First-principles data

1. beta-HgS (space group F-43m): PET-OMat-S+D3(BJ) (machine-learned potential) cell volume V 207.5 Å³, number of atoms in the cell 8
2. Be37Si5P26 (space group C222): SCAN cell volume V 1856 Å³, number of atoms in the cell 136, volume per atom 13.65 Å³
3. ZrSiN2O (space group Cm): MACE-MPA-0 (machine-learned potential) cell volume V (20 atoms) 295.8 Å³
4. La2MnFeO6 (space group Fm-3m): DFT-PBE cell volume V (40 atoms) 474.5 Å³
5. Sn2Cd4SeTe5 (space group P3m1): DFT-PBEsol cell volume V (12 atoms) 329.2 Å³
6. TiNbIn (space group I4mm): DFT-HSE06 cell volume V (Z = 2) 111.9 Å³, volume per atom 18.65 Å³
7. Ca2MgSi2O7 (space group P21/c): DFT-HSE06 cell volume V 603.4 Å³, number of atoms in the cell 48, volume per atom 12.57 Å³
8. RhPtGa (space group Pnma): DFT-r2SCAN cell volume V (Z = 4) 171.2 Å³, volume per atom 14.27 Å³
9. YAg (space group P6_3/mmc): DFT (LDA) cell volume V (4 atoms) 99.43 Å³, volume per atom 24.86 Å³
10. CaSnSe2 (space group R-3m): DFT-r2SCAN cell volume V (hexagonal axes, Z = 3) 327.0 Å³
11. GeSi5C6 (space group P3m1): PET-OMAD-S (machine-learned potential) cell volume V (Z = 1) 127.2 Å³
12. LuFeC2 (space group Amm2): DFT-PBEsol cell volume V 89.04 Å³, number of formula units Z 2